| compound | symmetry | theory | remark | unit cell volume [Å³] | number of atoms in the cell |
|---|---|---|---|---|---|
| NbPtS2Se2 | P-3m1 | BEEF-vdW | doubtful: it relaxed to a cell whose proportions differ from the given one's by over 8% | 139.4 | 6 |